Simulation summary

1. monoclinic InSeF [C2/m]: r2SCAN+rVV10 density 5.58 g/cm³, energy above competing phases 38 meV/atom, cohesive energy 3.68 eV/atom
2. tetragonal SrIrGeSb2 [I4mm]: DFT (r2SCAN) density 8.25 g/cm³, cohesive energy 4.12 eV/atom, states at Fermi level 0.34 per eV per atom